B2 VRu by DFT-r2SCAN => total spin moment 0.81 μB per formula unit
SrNi5P2 (space group R-3m) by DFT-r2SCAN (remark: the magnetic order is undecided) => net moment per formula unit 0.54 μB